{"compound": "Ag1 Mo2 O8 Y1", "space_group": "I4̄m2, no. 119", "method": "r²SCAN", "energy above the hull (EAH) [meV atom⁻¹]": 39, "cohesive energy (E_coh) [eV atom⁻¹]": 5.70, "theoretical density [g/cm3]": 4.86}
{"compound": "Ba1 Ce2 Co1 N4", "space_group": "Cmcm, no. 63", "method": "r²SCAN", "energy above the hull (EAH) [meV atom⁻¹]": 0.0, "cohesive energy (E_coh) [eV atom⁻¹]": 5.41, "theoretical density [g/cm3]": 6.89}
{"compound": "Cl6 Pu1 Rb1 Y1", "space_group": "P3̄1c, no. 163", "method": "r2SCAN+U", "energy above the hull (EAH) [meV atom⁻¹]": 17, "theoretical density [g/cm3]": 3.32}
{"compound": "InUS4", "space_group": "P2/m", "method": "r2SCAN+rVV10", "energy above the hull (EAH) [meV atom⁻¹]": 98, "cohesive energy (E_coh) [eV atom⁻¹]": 4.64, "theoretical density [g/cm3]": 5.36, "ΔEf with SOC [eV atom⁻¹]": -1.162}